Within GGA-PBEsol, ZrTaHfSi6 in P2, #3 is found to have a lowest optical phonon at the zone centre (negative if imaginary) of 96.12 cm⁻¹, an electron-phonon coupling constant λ of 0.275 and an electrons' mean free path at 300 K of 13.82 nm.

Within GGA-PBEsol, La4NAsSb2 in P2/m, #10 is found to have a lowest optical phonon at the zone centre (negative if imaginary) of -134.9 cm⁻¹.

Ni5Ag in Pmmm, #47 (using the AgCu5 cell parameters) was studied in GGA-PBEsol, where its lowest optical phonon at the zone centre (negative if imaginary) equals 85.79 cm⁻¹.

SnPbAg2S2Se2 in C2, #5 was studied in r²SCAN, where its lowest optical phonon at the zone centre (negative if imaginary) equals 32.77 cm⁻¹.

Within PET-OMat-S (machine-learned potential), Cu3Au in Pmmm, #47 is found to have a lowest optical phonon at the zone centre (negative if imaginary) of 89.52 cm⁻¹.

Bi3Y3La3Te2Se in Cm, #8 was studied in GGA-PBEsol, where its lowest optical phonon at the zone centre (negative if imaginary) equals 47.92 cm⁻¹.

Within GGA-PBEsol, In6P3As2Sb in P3m1, #156 is found to have a lowest optical phonon at the zone centre (negative if imaginary) of 25.53 cm⁻¹, a mean lattice thermal conductivity at 300 K of 10.28 W/(m K), a lattice thermal conductivity across the c axis at 300 K of 11.81 W/(m K) and a mean lattice thermal conductivity at 300 K with a single isotope of each element of 10.30 W/(m K).

RhZr2P in Amm2, #38 was studied in GGA-PBEsol, where its lowest optical phonon at the zone centre (negative if imaginary) equals 132.8 cm⁻¹.

Ni3CoCaO8 in R-3m, #166 was studied in CHGNet 0.3.0 (machine-learned potential), where its lowest optical phonon at the zone centre (negative if imaginary) equals 64.93 cm⁻¹.

Within rVV10, Ga3Cd3Te2SeI3 in P31m, #157 is found to have a lowest optical phonon at the zone centre (negative if imaginary) of 31.01 cm⁻¹.

Within PET-OMat-S (machine-learned potential), Cu2Rh4Zr5Hf in I4mm, #107 ((110) in-plane biaxial strain of +4.5%, no out-of-plane cell relaxation) is found to have a lowest optical phonon at the zone centre (negative if imaginary) of -49.74 cm⁻¹.

Within optB88-vdW, IBr in Cmcm, #63 (using the ICl cell parameters) (remark: doubtful: it relaxed to a cell whose proportions differ from the given one's by over 8%) is found to have a lowest optical phonon at the zone centre (negative if imaginary) of 41.19 cm⁻¹.